{"compound": "C11H11ClN2O4", "space_group": "P21, No. 4", "method": "r2SCAN+rVV10", "me* [m0]": 2.80}
{"compound": "Mn3Rh4Pd2Ga2Ge", "space_group": "P21/m, No. 11", "method": "r2SCAN meta-GGA", "magnetic moment per atom [μ_B/atom]": 1.1}
{"compound": "A15 Mo3Ge", "space_group": "Pm-3n", "method": "r2SCAN+DMFT at 600 K with a fixed double counting", "minimum of the magnetic-ion character at the VBM and at the CBM (DMFT, 0 if gapless or if the gap is set by a wide band) [%]": 0.00}
{"compound": "K3Ta2AsS11", "space_group": "Cc, No. 9", "method": "r2SCAN meta-GGA", "convex hull distance ΔE_hull [meV per atom]": 0.0, "energy of cohesion [eV atom⁻¹]": 4.15, "theoretical density [g cm⁻³]": 3.47, "spin-orbit-corrected formation energy per atom [eV atom⁻¹]": -0.980}